Calculated properties

Within PBEsol, FeSbO₄ [Cmmm] (remark: doubtful: it relaxed to a cell whose proportions differ from the given one's by over 8%; other calculations of this phase find no net moment) is found to have a net moment of 4.47 μB/formula unit.
LiCu₅I₆ [P3m1] was studied in r2SCAN+rVV10, where its total spin moment per formula unit equals 0.00 μB.
BaLaCoO₄ [I4mm] was studied in r²SCAN, where its total spin moment per formula unit equals 0.00 μB.
Within r²SCAN, Li₇MgCu₄Si₄ [P4̄3m] is found to have a magnetic moment of 0.00 μB per formula unit.
Mn5FeGa2O12 [Cm] was studied in PBE+U (remark: another spin order may be lower), where its magnetic moment equals 23.0 μB per formula unit.
Within HSE06, tetragonal ZrOS is found to have a total magnetic moment per formula unit of 0.00 μB.
Within r²SCAN, BaRh2H7 [Cmmm] is found to have a magnetic moment per formula unit of 0.00 μB.
Co₃Ga₂Sn₂ [C2/m] was studied in r²SCAN (remark: another spin order may be lower), where its total spin moment per formula unit equals 1.61 μB.